DFT-r2SCAN gives V$_5$W$_5$Cr$_2$ [C2/m] (remark: metallic, and in good metals electrons carry most of the heat) a B/G of 2.78, a longitudinal sound velocity of 5.49 km s⁻¹, a transverse wave speed c$_T$ of 2.71 km s⁻¹, a mean acoustic wave velocity of 3.04 km s⁻¹, a Debye temperature θ$_D$ of 375 K and a κ$_{min}$ of 1.0 W/(m K).

DFT-r2SCAN gives BaBiO3 [C2/m] (remark: metallic, and in good metals electrons carry most of the heat) a B/G of 1.49, a longitudinal sound velocity of 4.05 km s⁻¹, a transverse wave speed c$_T$ of 2.41 km s⁻¹, a mean acoustic wave velocity of 2.67 km s⁻¹, a Debye temperature θ$_D$ of 309 K and a κ$_{min}$ of 0.75 W/(m K).

DFT-r2SCAN predicts that BeCdGe$_2$P$_4$ [I$\bar{4}$] has a B/G of 1.59, a longitudinal sound velocity of 6.06 km s⁻¹, a transverse wave speed c$_T$ of 3.55 km s⁻¹, a mean acoustic wave velocity of 3.93 km s⁻¹, a Debye temperature θ$_D$ of 432 K and a κ$_{min}$ of 1.0 W/(m K).

DFT-r2SCAN predicts that ZnPtTeO$_6$ [P4$_2$nm] has a B/G of 2.52, a longitudinal sound velocity of 6.27 km s⁻¹, a transverse wave speed c$_T$ of 3.19 km s⁻¹, a mean acoustic wave velocity of 3.58 km s⁻¹, a Debye temperature θ$_D$ of 479 K and a κ$_{min}$ of 1.4 W/(m K).

r2SCAN+U gives Cu$_2$MnO$_5$ [P$\bar{1}$] a B/G of 2.34, a longitudinal sound velocity of 5.32 km s⁻¹, a transverse wave speed c$_T$ of 2.78 km s⁻¹, a mean acoustic wave velocity of 3.11 km s⁻¹, a Debye temperature θ$_D$ of 400 K and a κ$_{min}$ of 1.1 W/(m K).

r2SCAN+U gives cubic KMnCl$_3$ a B/G of 1.94, a longitudinal sound velocity of 4.82 km s⁻¹, a transverse wave speed c$_T$ of 2.67 km s⁻¹, a mean acoustic wave velocity of 2.97 km s⁻¹, a Debye temperature θ$_D$ of 301 K and a κ$_{min}$ of 0.65 W/(m K).

DFT-r2SCAN gives Y$_4$C$_2$As [Cmcm] a B/G of 1.52, a longitudinal sound velocity of 5.89 km s⁻¹, a transverse wave speed c$_T$ of 3.49 km s⁻¹, a mean acoustic wave velocity of 3.86 km s⁻¹, a Debye temperature θ$_D$ of 421 K and a κ$_{min}$ of 0.96 W/(m K).

DFT-r2SCAN predicts that Sr$_3$Al$_2$SnO$_9$ [P$\bar{3}$m1] (remark: metallic, and in good metals electrons carry most of the heat) has a B/G of 2.03, a longitudinal sound velocity of 7.06 km s⁻¹, a transverse wave speed c$_T$ of 3.85 km s⁻¹, a mean acoustic wave velocity of 4.30 km s⁻¹, a Debye temperature θ$_D$ of 562 K and a κ$_{min}$ of 1.6 W/(m K).